At the DFT (r2SCAN) level, GaLiPt2 (Fm-3m) shows a magnetic moment of 0.00 μB per formula unit.

According to hybrid DFT (HSE06), Li2O6TeZr (R3) has a total magnetic moment of 0.00 μB/formula unit.

At the WC level, Mn2GaAlSn2 (P4mm) (remark: doubtful: the result may owe much to the strain of another method's geometry; another spin order may be lower) shows a total magnetic moment of 4.64 μB per formula unit.

According to hybrid DFT (HSE06), CsUTiTe5 (Pmma) (remark: other calculations of this phase find no net moment) has a net moment of 2.03 μB/formula unit.

According to DFT (r2SCAN), HfO6Pd2 (Pc) has a magnetic moment of 0.00 μB/formula unit.

At the SCAN level, Al4CoNi2Pt (P4mm) (remark: another spin order may be lower) shows a total spin moment per formula unit of 0.72 μB.

At the DFT (r2SCAN) level, NYZr2 (Cmmm) shows a magnetic moment of 0.00 μB/formula unit.

According to DFT (LDA), MoAu3Te4 (P-43m) (remark: another spin order may be lower) has a net magnetic moment of 0.57 μB per formula unit.